DFT results

Within DFT (r2SCAN), half-Heusler CoTiSb (F-43m, No. 216) is found to have a conventional cell volume of 200.5 Å³, a number of atoms in the cell of 12 and a volume per atom of 16.71 Å³.
RbCsGeBr3I3 (C2, No. 5) was studied in PET-OMAD-S (machine-learned potential), where its conventional cell volume (18 atoms) equals 652.3 Å³.
Within r2SCAN+U, ScFeZn7O10 (Pm, No. 6) is found to have a conventional cell volume (Z = 2) of 445.0 Å³ and a volume per atom of 11.71 Å³.
Within hybrid DFT (HSE06), Pd3Hf2Mg (P4/mmm, No. 123) is found to have a conventional cell volume (6 atoms) of 106.7 Å³ and a volume per atom of 17.79 Å³.
HfHgS2 (R-3m) was studied in PET-OMAD-S (machine-learned potential), where its conventional cell volume (hexagonal axes) equals 304.2 Å³, its number of formula units Z equals 3 and its volume per atom equals 25.35 Å³.
Within PET-OMat-S (machine-learned potential), Sn6GeC5 (P3m1) is found to have a conventional cell volume (12 atoms) of 228.0 Å³.
Zn2Cu3Sb (P-3m1, No. 164) was studied in OFR2, where its conventional cell volume (Z = 1) equals 89.11 Å³ and its volume per atom equals 14.85 Å³.
Within DFT (r2SCAN), CaPb2SbBr2Cl (P4/mmm, No. 123) is found to have a conventional cell volume (7 atoms) of 240.1 Å³ and a volume per atom of 34.30 Å³.